First-principles data

We ran r2SCAN on HgF2 (space group Fm-3m) (at 6 GPa) and found that its electron effective mass m* is 0.31 m₀.
When ordered Si₀.₅Ge₀.₅O₂ (space group I4₁md) is calculated with PBEsol, the electron effective mass m* is 0.34 m₀.
We ran r2SCAN+U on CaNiO₂ (space group Fd3̄m) and found that its electron effective mass m* is 2.62 m₀.
As measured, unstrained GaP (zincblende, F-43m) has an electron mass of 0.35 m_e. When gallium phosphide ((001) in-plane biaxial strain of -0.5%) is calculated with LDA, the electron effective mass m* is 0.31 m₀.
We ran PBE on Cs₂Au₂I₃Cl₃ (space group Fmm2) and found that its electron effective mass m* is 0.21 m₀.
We ran r2SCAN+rVV10 on CrSBr (space group I41md) and found that its electron effective mass m* is 0.88 m₀.
When AlB₃N₄ (space group P4̄3m) is calculated with MS2, the electron effective mass m* is 0.40 m₀.
When Mg₄Zn₃O₇ (space group Cm) (under uniaxial strain of -3% in the [001] direction) is calculated with LDA, the electron effective mass m* is 0.29 m₀.
When KTlAg₆Se₄ (space group Cm) is calculated with PBEsol, the electron effective mass m* is 0.22 m₀.
We ran WC on Ti₂Pt₂GeSi (space group P4̄m2) (remark: doubtful) and found that its electron effective mass m* is 0.55 m₀.
We ran SCAN on ScInGaN3 (space group P3m1) and found that its electron effective mass m* is 0.40 m₀.
We ran r2SCAN on cubic boron nitride and found that its electron effective mass m* is 0.38 m₀.
We ran LDA (VWN) on BeZnS2 (space group P-4m2) and found that its electron effective mass m* is 0.40 m₀.
When In₃P₂SBr (space group Pmn2₁) is calculated with r2SCAN+rVV10, the electron effective mass m* is 0.17 m₀.
We ran LDA+U on Li4Ti2SiGeO10 (space group P-4m2) and found that its electron effective mass m* is 1.76 m₀.
We ran PBEsol+D3(BJ) on lithium zinc phosphide (space group F4̄3m) (under 12 GPa pressure) and found that its electron effective mass m* is 0.31 m₀.
When calcium fluoride (space group Fm3̄m) is calculated with PBE, the electron effective mass m* is 0.55 m₀.
We ran PBE+D3 on Na₂HgO₂ (space group I4/mmm) ((001) in-plane biaxial strain of -4.5%) and found that its electron effective mass m* is 0.51 m₀.
We ran PBEsol on ordered Rb₀.₅K₀.₅F (space group P4/mmm) and found that its electron effective mass m* is 0.50 m₀.
When thallium antimony sulfide (space group C2/c) is calculated with r2SCAN+rVV10, the electron effective mass m* is 0.33 m₀.
We ran rSCAN on 2H-copper gallium oxide (space group P6₃/mmc) and found that its electron effective mass m* is 0.48 m₀.
When CdZn4O5 (space group Cm) is calculated with PBE, the electron effective mass m* is 0.08 m₀.
We ran PW91 on YGaN₂ (space group P4̄m2) and found that its electron effective mass m* is 0.22 m₀.
We ran PBEsol on matlockite-type BaFBr (space group P4/nmm) and found that its electron effective mass m* is 0.51 m₀.